Calculated properties

When LaPtSi₂ in Immm is calculated with r2SCAN, the magnetization M is 0.0 μB/atom.
We ran PBE on KScS₂ in R3̄m and found that its magnetization M is 0.0 μB/atom.
We ran r2SCAN+rVV10 on RbSnSb in Imm2 and found that its magnetization M is 0.0 μB/atom.
When CaY2HfO6 in R3 is calculated with HSE06, the magnetization M is 0.0 μB/atom.
We ran r2SCAN on AgBa₂WO₆ in C2/m and found that its magnetization M is 0.0 μB/atom.
When NiMnO(SO₄) in C2/c is calculated with r2SCAN+U, the magnetization M is 0.0 μB/atom.
When IrSeI in F4̄3m is calculated with HSE06+D3, the magnetization M is 0.0 μB/atom.
When Ga2SeS in P63mc is calculated with rev-vdW-DF2, the magnetization M is 0.0 μB/atom.
When ThOsBr in P6₃/mmc is calculated with r2SCAN+rVV10, the magnetization M is 0.2 μB/atom.
When LaTiGe in P4/nmm is calculated with r2SCAN+rVV10, the magnetization M is 0.1 μB/atom.
When PbFeBr₄ in C2/m is calculated with r2SCAN+rVV10, the magnetization M is 0.0 μB/atom.
We ran r2SCAN+rVV10 on Rb2PbCr2O8 in R-3m and found that its magnetization M is 0.0 μB/atom.
We ran HSE06 on ordered Rb₀.₅K₀.₅CuF₃ in P4/m and found that its magnetization M is 0.0 μB/atom.
When CaCrO3 in Pnma is calculated with PBE, the magnetization M is 0.0 μB/atom.
When Lu₄Nb₂O₁₁ in R32 is calculated with r2SCAN, the magnetization M is 0.0 μB/atom.
When trigonal HfMo2O8 in P-3m1 is calculated with HSE06, the magnetization M is 0.0 μB/atom.
We ran PBE on ScZrTe6 in Pm and found that its magnetization M is 0.0 μB/atom.
We ran r2SCAN on ordered Ga₀.₉₃₇₅Al₀.₀₆₂₅O₂H in P2 and found that its magnetization M is 0.0 μB/atom.
We ran r2SCAN+rVV10 on Ag₃AsO₄ in I4̄2m and found that its magnetization M is 0.0 μB/atom.
We ran PBE on zinc-blende AlSb and found that its magnetization M is 0.0 μB/atom.
We ran r2SCAN+rVV10 on Cu2ZnSnS4 in Pmn21 and found that its magnetization M is 0.0 μB/atom.
When W₉Ir₉B₂ in Pmm2 is calculated with PBE, the magnetization M is 0.0 μB/atom.
When Ir₃Be₂Si in P3̄m1 is calculated with PBEsol, the magnetization M is 0.0 μB/atom.
We ran r2SCAN on LiBeF₃ in R3̄c and found that its magnetization M is 0.0 μB/atom.